Mg4Ag3Sn in R-3m
functional: DFT-r2SCAN
shear modulus μ: 18.5 GPa
Young's modulus of elasticity: 50.5 GPa
Poisson's ratio σ: 0.36
ρ: 5.79 g/cm^3
bulk modulus B: 61.6 GPa
universal anisotropy factor AU: 7.7